DFT results

- Ca5MgTe5S (Cm), +0.75% biaxial strain in the (100) plane: r2SCAN meta-GGA hole effective mass (harmonic mean over directions) 0.434 m0, ΔE vs. the undeformed cell 0.771 meV/atom, mean in-plane stress σ_∥ (positive = tensile) 0.581 GPa
- BiBa2KO (P4/mmm, tetragonal): mBJ hole effective mass (harmonic mean over directions) 0.323 m0
- half-Heusler IrTaGe: AK13 hole effective mass (harmonic mean over directions) 0.696 m0
- ordered ZnS0.8Te0.2 (I-4, tetragonal): BLYP+D3(BJ) hole effective mass (harmonic mean over directions) 0.370 m0
- Pb4MgS3Se2 (R3m, rhombohedral): r2SCAN meta-GGA hole effective mass (harmonic mean over directions) 0.945 m0
- Cs2Li2HfSe4 (C222): r2SCAN meta-GGA hole effective mass (harmonic mean over directions) 1.094 m0
- alpha-B (R-3m), +1.6% biaxial strain in the (11-20) plane: DFT (PBEsol) hole effective mass (harmonic mean over directions) 0.285 m0, ΔE vs. the undeformed cell 5.028 meV/atom, mean in-plane stress σ_∥ (positive = tensile) 8.599 GPa [measured: unstrained B (β-rhombohedral, R-3m): hole mass = 1.8 m_e]
- C8H6I4 (P-1, triclinic): rVV10 hole effective mass (harmonic mean over directions) 1.103 m0
- PbZrSn2O6 (P4mm, tetragonal), 5 GPa: DFT (PBEsol) (remark: doubtful) hole effective mass (harmonic mean over directions) 0.679 m0
- ordered Ga0.5Al0.5P (P3m1, trigonal), biaxial ε_∥ = -1%, (0001) plane: GLLB-SC hole effective mass (harmonic mean over directions) 0.368 m0
- InSc6YN8 (C2/m, monoclinic): r2SCAN meta-GGA hole effective mass (harmonic mean over directions) 0.404 m0
- HfLa2BaO6 (R3, rhombohedral): DFT (PBEsol) hole effective mass (harmonic mean over directions) 1.631 m0, arithmetic mean of the Voigt and Reuss shear moduli 38.15 GPa, Hill Young's modulus E_H 102.2 GPa, elastic stiffness coefficient c11 208.0 GPa, elastic stiffness coefficient c12 123.2 GPa
- n-decane (C10H22), 0.5 GPa: HSE06+D3 (remark: doubtful) hole effective mass (harmonic mean over directions) 2.483 m0
- HgLiCl3 (C2/m, monoclinic): mTASK (remark: doubtful) hole effective mass (harmonic mean over directions) 1.627 m0
- MgV2O5 (Cmcm), at 9 GPa: DFT (PBEsol) hole effective mass (harmonic mean over directions) 3.391 m0
- SnNaAs (P3m1, trigonal): DFT (PBEsol) hole effective mass (harmonic mean over directions) 0.412 m0, arithmetic mean of the Voigt and Reuss shear moduli 16.38 GPa, Hill Young's modulus E_H 41.39 GPa, elastic stiffness coefficient c11 70.50 GPa, elastic stiffness coefficient c12 19.82 GPa
- ordered ZnAs0.75P1.25 (P1, triclinic): DFT (PBEsol) hole effective mass (harmonic mean over directions) 0.477 m0
- Si3CO8 (C2, monoclinic): r2SCAN meta-GGA hole effective mass (harmonic mean over directions) 2.183 m0, arithmetic mean of the Voigt and Reuss shear moduli 54.38 GPa, Hill Young's modulus E_H 110.2 GPa, highest zone-center phonon frequency of the computed cell 1198 cm⁻¹, mixing enthalpy with respect to P41212 SiO2 and P41212 CO2 35.67 meV/atom, Poisson's ratio (Voigt–Reuss–Hill average) 0.014
- Mg2K2SbP (P21/m, monoclinic), 2:2 superlattice: r2SCAN meta-GGA (remark: doubtful) hole effective mass (harmonic mean over directions) 0.595 m0
- Cl (Pbca, orthorhombic): rVV10 hole effective mass (harmonic mean over directions) 1.996 m0
- Zn2Be3S5 (R3m, rhombohedral): r2SCAN meta-GGA hole effective mass (harmonic mean over directions) 0.587 m0
- LaInRb2S4 (P2/m, monoclinic): DFT-LDA hole effective mass (harmonic mean over directions) 0.591 m0
- ZrPbO3 (Amm2, orthorhombic), +1.5% shear, axes [100] and [010]: EV93 hole effective mass (harmonic mean over directions) 0.655 m0
- TaLuN2O (Fmm2, orthorhombic): TASK (remark: doubtful) hole effective mass (harmonic mean over directions) 1.867 m0
- Ga3Fe (P42/mnm, tetragonal), under uniaxial strain of +0.75% in the [100] direction: DFT (PBEsol) hole effective mass (harmonic mean over directions) 1.187 m0, ΔE vs. the undeformed cell 0.437 meV/atom, uniaxial stress (tension positive) 1.242 GPa
- Ra4TeSeF4 (Cmmm, orthorhombic): DFT (PBEsol) (remark: doubtful) hole effective mass (harmonic mean over directions) 0.684 m0
- WO3 (Pbcn): r2SCAN meta-GGA (remark: doubtful) hole effective mass (harmonic mean over directions) 1.940 m0
- orthorhombic AlKO2, biaxial ε_∥ = +1.6%, (001) plane: HLE16 (remark: doubtful) hole effective mass (harmonic mean over directions) 4.786 m0
- AsSCl (P63mc, hexagonal): PBEsol+D3(BJ) hole effective mass (harmonic mean over directions) 0.985 m0
- GaInRb2As2O (Cm, monoclinic), 1 GPa: DFT (PBEsol) (remark: doubtful) hole effective mass (harmonic mean over directions) 0.335 m0
- BeMg3S2Se2 (R3m): SG4 hole effective mass (harmonic mean over directions) 0.619 m0
- AlSc2InN4 (P2/m): WC (remark: doubtful) hole effective mass (harmonic mean over directions) 0.843 m0